Calculated properties

orthorhombic Pt3Fe3Cu2 (#65) by HSE06 -> unit-cell volume 219.1 Å³, number of atoms in the cell 16
inverse spinel CoGa2O4 (#74) by PBE+U -> unit cell volume 298.8 Å³, number of formula units Z 4
GaBNAs (P-6m2) by optB88-vdW -> volume of the unit cell (4 atoms) 66.81 Å³
orthorhombic La3Ga4 (#71) by PBEsol -> unit cell volume (14 atoms) 352.2 Å³, volume per atom 25.16 Å³
Sc2Zn2Ga (Cmmm) by r²SCAN -> unit cell volume 176.8 Å³, number of atoms in the cell 10
monoclinic LaTi2SbO6 (#8) by SevenNet-l3i5 (machine-learned potential) -> unit cell volume (20 atoms) 259.5 Å³
Sc6YInO12 (R-3) by HSE06 -> unit cell volume (hexagonal axes) 746.6 Å³, number of formula units Z 3
rhombohedral MoS2 by PBE+D3(BJ) -> cell volume (hexagonal axes) 154.5 Å³, number of formula units Z 3
CuSiTe3 (R-3) by rVV10 -> unit-cell volume (hexagonal axes) 803.3 Å³, number of atoms in the cell 30, volume per atom 26.78 Å³
tetragonal Hf2Ag (#139) by r²SCAN -> volume of the unit cell (Z = 2) 122.7 Å³
α-V2O5 (Pmmn) by PBE+D3(BJ) -> unit-cell volume (14 atoms) 181.0 Å³, volume per atom 12.93 Å³
BaPtGa3 (Cmcm) by r²SCAN+rVV10 -> conventional cell volume (20 atoms) 426.2 Å³